Simulation summary

Crystal & Symmetry & System & Theory & Result \\
\hline
Sc₅RuAu₄ & P4/mmm & - & PBEsol+DMFT & largest lasting magnetic moment of any d shell in the paramagnetic regime 0.031 μ_B; maximum equal-time d-shell moment 1.436 μ_B \\
Fe₃Ge & Fm-3m & Al incorporated on the Ge sublattice, substitution level 1/8 & PBEsol+DMFT & largest lasting magnetic moment of any d shell in the paramagnetic regime 2.387 μ_B; maximum equal-time d-shell moment 2.635 μ_B \\
Ti₂Cr₂AlC₃ MAX phase & - & Hf incorporated on the Ti sublattice, dopant: Hf, 25% & PBEsol+DMFT & largest lasting magnetic moment of any d shell in the paramagnetic regime 0.775 μ_B; maximum equal-time d-shell moment 2.059 μ_B \\
PtNi₂Ag₃O₆ & C2/m & (010) slab, thickness t = 9.0 Å & PBEsol+DMFT & largest lasting magnetic moment of any d shell in the paramagnetic regime 1.828 μ_B; maximum equal-time d-shell moment 1.884 μ_B \\
PtCo5Al6 & Cmmm & on the lattice of PtRu5Al6 & PBEsol+DMFT & largest lasting magnetic moment of any d shell in the paramagnetic regime 0.434 μ_B; maximum equal-time d-shell moment 1.415 μ_B; ratio of the quasiparticle effective mass to the band mass 1.813 \\
VNbCN & C2/m & - & PBEsol+DMFT & largest lasting magnetic moment of any d shell in the paramagnetic regime 0.185 μ_B; maximum equal-time d-shell moment 1.776 μ_B; ratio of the quasiparticle effective mass to the band mass 1.247 \\
FeCoPtAu5 & Pmm2 & - & PBEsol+DMFT & largest lasting magnetic moment of any d shell in the paramagnetic regime 2.740 μ_B; maximum equal-time d-shell moment 2.848 μ_B \\
BaYMnS₄ & P2₁/m & Ca incorporated on the Ba sublattice, substitution level 1/4 & PBEsol+DMFT & largest lasting magnetic moment of any d shell in the paramagnetic regime 3.665 μ_B; maximum equal-time d-shell moment 3.819 μ_B \\